DFT results

According to derived from the RPA on formation and cohesion (on PBEsol's orbitals), Ca₂ZnN₂ in I4/mmm, no. 139 has a formation energy per nitrogen atom in the random phase approximation of -1.88 eV.
According to derived from the RPA on formation and cohesion (on PBEsol's orbitals), LiSr₂AgN₂ in P4₂/mnm, no. 136 has a formation energy per nitrogen atom in the random phase approximation of -1.40 eV.